formula, symmetry, system, functional, result, experimental value
tetragonal YTaGe, "P4/nmm, tetragonal", -, "r2SCAN+rVV10, harmonic, at constant volume", "molar heat capacity at constant volume at 298 K (harmonic, r²SCAN) 71.1 J/(mol K)", -
cubic Ca4Ru6O19, "I23, cubic", -, r2SCAN, 50 K vibrational entropy 35 J/(mol K); 100 K vibrational entropy 133 J/(mol K); 200 K vibrational entropy 360 J/(mol K); 298 K vibrational entropy 557 J/(mol K); 600 K vibrational entropy 992 J/(mol K); 1000 K vibrational entropy 1343 J/(mol K), -
cubic Ca3Rh4Ga4, "I-43m, cubic", -, r2SCAN, distance to the convex hull 31 meV atom⁻¹; cohesive energy (E_coh) 4.32 eV/atom; DOS(E_F) 0.30 per eV per atom; bare Sommerfeld coefficient 7.8 mJ/(mol K²); theoretical density 6.15 g/cm³, -
Hf3N4, Fd-3m, -, r2SCAN, 50 K vibrational entropy 11.9 J/(mol K); 100 K vibrational entropy 41.3 J/(mol K); 200 K vibrational entropy 97.3 J/(mol K); 298 K vibrational entropy 144.9 J/(mol K); 600 K vibrational entropy 249.2 J/(mol K); 1000 K vibrational entropy 333.9 J/(mol K), -
Co2Pt, Cmcm, -3.6% uniaxial strain along [100], PBEsol+DMFT, electronic heat capacity coefficient 50.37 mJ/(mol K²), -
tetragonal BaRuPF, "P4/nmm, tetragonal", -, r2SCAN, distance to the convex hull 10 meV atom⁻¹; cohesive energy (E_coh) 5.38 eV/atom; DOS(E_F) 0.18 per eV per atom; bare Sommerfeld coefficient 1.72 mJ/(mol K²); theoretical density 6.13 g/cm³, -
NiPdSi, P4/nmm, -, PBEsol+DMFT, electronic heat capacity coefficient 3.195 mJ/(mol K²), -
hexagonal Mg2Ni3Ge, "P6_3/mmc, hexagonal", -, r2SCAN, distance to the convex hull 0.0 meV atom⁻¹; cohesive energy (E_coh) 3.89 eV/atom; DOS(E_F) 0.39 per eV per atom; bare Sommerfeld coefficient 5.58 mJ/(mol K²); theoretical density 6.15 g/cm³, -
tetragonal Zr3Ta4, "I4/mmm, tetragonal", -, r2SCAN, distance to the convex hull 107 meV atom⁻¹; cohesive energy (E_coh) 6.88 eV/atom; DOS(E_F) 1.12 per eV per atom; bare Sommerfeld coefficient 18.48 mJ/(mol K²); theoretical density 11.7 g/cm³; formation energy per atom including spin-orbit coupling 0.102 eV/atom, -
orthorhombic K4SnTe2Se2, "Pnma, orthorhombic", -, r2SCAN+rVV10, heat capacity at constant volume (50 K) 121.5 J/(mol K); heat capacity at constant volume (100 K) 183.6 J/(mol K); heat capacity at constant volume (200 K) 212.4 J/(mol K); heat capacity at constant volume (298 K) 218.7 J/(mol K); heat capacity at constant volume (600 K) 223.2 J/(mol K); heat capacity at constant volume (1000 K) 224.1 J/(mol K), -
tetragonal CsRbPuCl4, "I4mm, tetragonal", -, r2SCAN+rVV10, distance to the convex hull 72 meV atom⁻¹; cohesive energy (E_coh) 3.77 eV/atom; DOS(E_F) 0.09 per eV per atom; bare Sommerfeld coefficient 1.54 mJ/(mol K²); theoretical density 3.94 g/cm³; formation energy per atom including spin-orbit coupling -2.198 eV/atom, -
tetragonal NbAgZn2, "P4/mmm, tetragonal", -, r2SCAN, distance to the convex hull 86 meV atom⁻¹; cohesive energy (E_coh) 3.15 eV/atom; DOS(E_F) 0.36 per eV per atom; bare Sommerfeld coefficient 3.36 mJ/(mol K²); theoretical density 8.77 g/cm³, -
cubic Hf6Al6N, "Fd-3m, cubic", -, r2SCAN, distance to the convex hull 10 meV atom⁻¹; cohesive energy (E_coh) 5.67 eV/atom; DOS(E_F) 0.46 per eV per atom; bare Sommerfeld coefficient 14.0 mJ/(mol K²); theoretical density 9.30 g/cm³; formation energy per atom including spin-orbit coupling -0.707 eV/atom, -
MnAsO4·H2O, C2/c, -, r2SCAN+U, heat capacity at constant volume (50 K) 18.0 J/(mol K); heat capacity at constant volume (100 K) 54.0 J/(mol K); heat capacity at constant volume (200 K) 105.3 J/(mol K); heat capacity at constant volume (298 K) 136.8 J/(mol K); heat capacity at constant volume (600 K) 180.0 J/(mol K); heat capacity at constant volume (1000 K) 198.9 J/(mol K), -
Li2Te2O5, P21/c, -, r2SCAN+rVV10, heat capacity at constant volume (50 K) 31.5 J/(mol K); heat capacity at constant volume (100 K) 72.9 J/(mol K); heat capacity at constant volume (200 K) 136.8 J/(mol K); heat capacity at constant volume (298 K) 171.9 J/(mol K); heat capacity at constant volume (600 K) 207.9 J/(mol K); heat capacity at constant volume (1000 K) 217.8 J/(mol K), -
monoclinic PdNiGe2, "P2_1/m, monoclinic", -3.6% uniaxial strain parallel to [001], PBEsol+DMFT, electronic heat capacity coefficient 2.900 mJ/(mol K²), -
dolomite-type barium titanium borate (BaTi(BO3)2), "R-3, rhombohedral", -, r2SCAN, heat capacity at constant volume (50 K) 33 J/(mol K); heat capacity at constant volume (100 K) 72 J/(mol K); heat capacity at constant volume (200 K) 127 J/(mol K); heat capacity at constant volume (298 K) 161 J/(mol K); heat capacity at constant volume (600 K) 212 J/(mol K); heat capacity at constant volume (1000 K) 234 J/(mol K), -
Au-substituted CuBi (2 of 12 Cu sites), -, -, r2SCAN, excess volume relative to the pure elements -6.08 %; formation energy relative to the pure elements 0.0682 eV/atom; energy relative to the lowest-energy decomposition products 0.082 eV/atom, -
ZnNi9O10, P-1, -, r2SCAN+U, 50 K vibrational entropy 10 J/(mol K); 100 K vibrational entropy 68 J/(mol K); 200 K vibrational entropy 232 J/(mol K); 298 K vibrational entropy 380 J/(mol K); 600 K vibrational entropy 690 J/(mol K); 1000 K vibrational entropy 936 J/(mol K), -
monoclinic La3Mg7Cu4, "C2/m, monoclinic", -, r2SCAN, distance to the convex hull 57 meV atom⁻¹; cohesive energy (E_coh) 2.92 eV/atom; DOS(E_F) 0.71 per eV per atom; bare Sommerfeld coefficient 23.4 mJ/(mol K²); theoretical density 4.44 g/cm³, -
monoclinic Sc6CP2S3, "C2/m, monoclinic", -, r2SCAN, distance to the convex hull 23 meV atom⁻¹; cohesive energy (E_coh) 5.77 eV/atom; DOS(E_F) 0.30 per eV per atom; bare Sommerfeld coefficient 8.5 mJ/(mol K²); theoretical density 3.51 g/cm³, -
cubic MgSe (magnesium selenide), "P-43m, cubic", -, "r2SCAN, harmonic, at constant volume", "molar heat capacity at constant volume at 298 K (harmonic, r²SCAN) 45.8 J/(mol K)", "MgSe (rock salt, Fm-3m): heat capacity 47.98 J/(mol K) (298 K)"
hexagonal BaCo2Ge, "P6_3/mmc, hexagonal", P = 6 GPa, PBEsol+DMFT, electronic heat capacity coefficient 16.484 mJ/(mol K²), -
orthorhombic Ca(NH3)2(BH4)2 (calcium borohydride diammoniate), "Pbcn, orthorhombic", -, r2SCAN+rVV10, 50 K vibrational entropy 15 J/(mol K); 100 K vibrational entropy 59 J/(mol K); 200 K vibrational entropy 148 J/(mol K); 298 K vibrational entropy 222 J/(mol K); 600 K vibrational entropy 391 J/(mol K); 1000 K vibrational entropy 557 J/(mol K), -